First-principles data

MgHgS2 (R3m)
functional: WC
cell volume V (hexagonal axes, 12 atoms): 288.8 Å³
volume per atom: 24.06 Å³

Sr3AuGe3 (C2/m)
functional: r2SCAN
cell volume V: 761.6 Å³
number of formula units Z: 4

HgC3NH4Cl2 (P-1)
functional: r²SCAN+rVV10
cell volume V (Z = 2): 297.9 Å³
volume per atom: 13.54 Å³

In5P3S2Br2 (Imm2)
functional: r²SCAN+rVV10
cell volume V: 665.0 Å³
number of formula units Z: 2
volume per atom: 27.71 Å³

BaZrS3 (P6_3/mmc)
functional: MACE-MPA-0 (machine-learned potential)
cell volume V: 265.5 Å³
number of formula units Z: 2
volume per atom: 26.55 Å³

InAl4P4As (I-4)
functional: GFN1-xTB (tight binding)
cell volume V: 446.3 Å³
number of formula units Z: 2
volume per atom: 22.32 Å³

ZnCd3Se4 (P-43m)
functional: AM05
cell volume V: 213.3 Å³
number of formula units Z: 1

MgCu2-type SrAl2
functional: r2SCAN
cell volume V: 564.5 Å³
number of atoms in the cell: 24
volume per atom: 23.52 Å³

Mo4Ir3Ni3 (P3m1)
functional: PBEsol
cell volume V: 136.9 Å³
number of formula units Z: 1

L10 PtZn
functional: PET-OMat-S (machine-learned potential)
cell volume V (2 atoms): 29.24 Å³

Li3BN2 (P42/mnm)
functional: r²SCAN+rVV10
cell volume V: 110.2 Å³
number of formula units Z: 2
volume per atom: 9.180 Å³

TiGeSi (C2/c)
functional: PET-OMAD-S (machine-learned potential)
cell volume V: 175.5 Å³
number of atoms in the cell: 12